Compound; Space group; Functional; Result
AgBaGe2Zn; I-4m2, #119; BEEF-vdW; "cell volume 235.5 Å³; number of atoms in the cell 10"
CaInAsO; P63mc; HSE06; "unit cell volume 171.4 Å³; number of formula units Z 2; volume per atom 21.42 Å³"